[DFT (PBE)] Ta3C2 (space group C2/m): magnetic moment = 0.00 μB/formula unit
[DFT (PBE)] osmium monosilicide (space group Pm-3m): magnetic moment = 0.00 μB per formula unit
[WC] PtPd4CoSi3 (space group Pm) (remark: another spin order may be lower): total spin moment per formula unit = 0.79 μB
[r2SCAN meta-GGA] Y6BiO12 (space group R-3): magnetic moment = 1.00 μB per formula unit